MgCrVS<sub>4</sub> (Imma)
functional: r2SCAN meta-GGA
calculated smallest valence-to-conduction band separation at the same k-point: 0.43 eV

LaCuSi(10-10) (P6<sub>3</sub>/mmc), outermost layer half a plane of La, subsurface CuSi
functional: r2SCAN meta-GGA
work function φ: 1.82 eV

B<sub>2</sub>PSb (R3m), +2% uniaxial deformation along [11-20]
functional: r2SCAN meta-GGA
unit cell dimension a: 3.482 Å
unit-cell edge length c: 34.01 Å
D<sub>calc</sub>: 4.809 g/cc
nearest-neighbor distance averaged over all atoms: 2.052 Å
shortest Sb nearest-neighbour distance: 2.178 Å
first-shell Sb bond distance (max.): 2.292 Å

LaNiO2 (P4/mmm)
functional: r²SCAN+U
bulk modulus K: 155 GPa

RbLi2InBr5Cl (P1)
functional: r2SCAN meta-GGA
min. optical phonon freq. at Γ (imag. as negative): 39.14 cm-1
relative permittivity ε<sub>r</sub> (electronic contribution, averaged over directions): 2.784
polarization-averaged long-wavelength refractive index: 1.669

AcH<sub>2</sub>F (P6<sub>3</sub>/mmc)
functional: r²SCAN shifted to the HSE06 gap
static refractive index n(0): 1.96
ion-clamped dielectric constant: 3.86
refractive index at a wavelength of 589 nm: 2.03
birefringence in the long-wavelength limit: 0.128
optical birefringence at 589 nm: 0.155
Abbe value: 21

Rh<sub>2</sub>GeAs (P2<sub>1</sub>/m)
functional: r2SCAN meta-GGA
Rh 4d projected DOS at the Fermi level (states/eV per Rh atom): 0.18
Ge 4s projected DOS at the Fermi level (states/eV per Ge atom): 0.016
Ge 4p projected DOS at the Fermi level (states/eV per Ge atom): 0.096
As 4s projected DOS at the Fermi level (states/eV per As atom): 0.032
As 4p projected DOS at the Fermi level (states/eV per As atom): 0.14

LiKSSe<sub>4</sub> (I-4)
functional: HISS
calculated VBM–CBM gap: 2.24 eV